Task: estimate the r2SCAN shifted to the HSE06 gap result for K₂BrClF₈ (Immm).
Answer: index of refraction along a at a wavelength of 589 nm 1.38, refractive index n_b at 589 nm 1.81 and index of refraction along c at a wavelength of 589 nm 1.82

Task: estimate the r2SCAN+rVV10 shifted to the HSE06 gap result for Tl₂KRbI₄ (P2/m).
Answer: index of refraction at 589 nm for light polarized perpendicular to the ab-plane 2.07, refractive index n_b at 589 nm 2.09 and index of refraction along a at a wavelength of 589 nm 2.09

Q: What does r2SCAN shifted to the HSE06 gap give for NbIrZnO₆ (P4₂nm)?
A: The ordinary-ray index of refraction at a wavelength of 589 nm is 3.59 and the index of refraction along c at a wavelength of 589 nm is 3.30.

Task: estimate the r2SCAN shifted to the HSE06 gap result for Y₃WO₉B (P6₃).
Answer: ordinary-ray index of refraction at a wavelength of 589 nm 2.03 and index of refraction along c at a wavelength of 589 nm 2.07

Task: estimate the r2SCAN+rVV10 shifted to the HSE06 gap result for Pb₃Rb₂Br₈ (C2/m).
Answer: index of refraction along a at a wavelength of 589 nm 1.97, index of refraction at 589 nm for light polarized perpendicular to the ab-plane 1.99 and refractive index n_b at 589 nm 2.00

Task: estimate the r2SCAN+rVV10 shifted to the HSE06 gap result for C₁₄H₁₄O₃P₂S (P-1).
Answer: refractive index for 589 nm light polarised at an angle of 48° to the b-axis 1.69, principal index of refraction at λ = 589 nm with vibration direction 28° from c 1.85 and RI at 589 nm (vibration direction 22° from a) 1.89

Task: estimate the r2SCAN+rVV10 shifted to the HSE06 gap result for lithium yttrium bromide (Li₃YBr₆) (C2).
Answer: index of refraction at 589 nm almost perpendicular to the ab-plane 1.87, RI at 589 nm (vibration direction 3° from a) 1.88 and refractive index n_b at 589 nm 1.89

Q: What does r2SCAN shifted to the HSE06 gap give for RhBe₂RbF₈ (R-3m)?
A: The ordinary-ray index of refraction at a wavelength of 589 nm is 1.44 and the index of refraction along c at a wavelength of 589 nm is 1.46.

Task: estimate the r2SCAN+U shifted to the HSE06 gap result for MoZnRbF₆ (Imma).
Answer: index of refraction along a at a wavelength of 589 nm 1.53, refractive index n_b at 589 nm 1.51 and index of refraction along c at a wavelength of 589 nm 1.51

Task: estimate the r2SCAN+U shifted to the HSE06 gap result for Ni₂La₂O₅ (C2/c).
Answer: index of refraction at 589 nm almost perpendicular to the ab-plane 2.32, refractive index n_b at 589 nm 2.38 and RI at 589 nm (vibration direction 7° from a) 2.43

Q: What does r2SCAN+U shifted to the HSE06 gap give for UTl₂CsCl₆ (R3)?
A: The ordinary-ray index of refraction at a wavelength of 589 nm is 1.82 and the index of refraction along c at a wavelength of 589 nm is 1.80.

Q: What does r2SCAN+rVV10 shifted to the HSE06 gap give for C₁₀H₁₃NO₃ (P-1)?
A: The refractive index for 589 nm light polarised at an angle of 19° to the b-axis is 1.52, the RI at 589 nm (vibration direction 21° from a) is 1.85 and the principal index of refraction at λ = 589 nm with vibration direction 20° from c is 2.08.